1. monoclinic Cl6RbW in #15: r2SCAN+U+rVV10 theoretical direct band gap 1.36 eV, theoretical band gap in the presence of spin-orbit coupling 1.29 eV
2. Cs2Pb3Br8 in C2/m: HSE theoretical direct band gap 3.91 eV, theoretical band gap in the presence of spin-orbit coupling 3.40 eV, theoretical lowest direct bandgap including spin-orbit interaction 3.40 eV
3. rhombohedral I2InRb in #166: HSE theoretical direct band gap 3.22 eV, theoretical band gap in the presence of spin-orbit coupling 3.11 eV, theoretical lowest direct bandgap including spin-orbit interaction 3.11 eV
4. orthorhombic LaMnN2 in #59: HSE theoretical direct band gap 1.27 eV
5. triclinic Cs2F4O3W in #1: HSE theoretical direct band gap 5.02 eV, theoretical band gap in the presence of spin-orbit coupling 4.88 eV
6. cubic Ga2OTi6 in #225: HSE theoretical direct band gap 0.37 eV
7. Rb2Ce2US6 in C2/m: r2SCAN+rVV10 theoretical direct band gap 0.27 eV, theoretical band gap in the presence of spin-orbit coupling 0.33 eV
8. rhombohedral F6IrMg in #148: HSE theoretical direct band gap 2.19 eV
9. SrNiSi2O6 in C2/c: HSE theoretical direct band gap 5.83 eV
10. orthorhombic CsHgKS2 in #67: HSE theoretical direct band gap 3.23 eV, theoretical band gap in the presence of spin-orbit coupling 3.22 eV, theoretical lowest direct bandgap including spin-orbit interaction 3.22 eV
11. rhombohedral F6Na2SbTl in #146: HSE theoretical direct band gap 5.48 eV, theoretical band gap in the presence of spin-orbit coupling 5.23 eV, theoretical lowest direct bandgap including spin-orbit interaction 5.35 eV
12. 4H-SZn: HSE theoretical direct band gap 3.41 eV, theoretical band gap in the presence of spin-orbit coupling 3.39 eV; vs expt.: band gap = 3.85 eV (4H)
13. cubic F6SrZr in #225: HSE theoretical direct band gap 9.34 eV, theoretical band gap in the presence of spin-orbit coupling 9.30 eV
14. Ho2Si2O7 in P-1: r²SCAN (remark: 4f levels left out) theoretical direct band gap 5.55 eV
15. hexagonal At2Sn in #186: r2SCAN+rVV10 theoretical direct band gap 1.25 eV, theoretical band gap in the presence of spin-orbit coupling 0.68 eV, theoretical lowest direct bandgap including spin-orbit interaction 0.68 eV
16. Tl2Hg3S4 in C2/c: HSE theoretical direct band gap 2.38 eV